DFT results

PBEsol+DMFT run on nickel gallium phosphide Ni5GaP in P4/mmm, #123, +1% biaxial strain in the (100) plane finished: largest long-lived d-shell local moment in the paramagnetic state = 0.037 Bohr magnetons, largest instantaneous d-shell moment m_inst = 0.994 Bohr magnetons, mass enhancement factor = 1.339
r2SCAN+rVV10 run on Ta(100) (Im-3m) on MnIr(110) (P4/mmm) finished: work of separation W_sep = 4.75 J/m2, minimum interfacial distance = 2.40 angstrom, contact potential = -1.01 eV